* β-InSe (P63/mmc), electrons: PBEsol on HSE06 bands conductivity mass at 300 K (a) 0.15 m_e, conductivity mass at 300 K (c) 0.11 m_e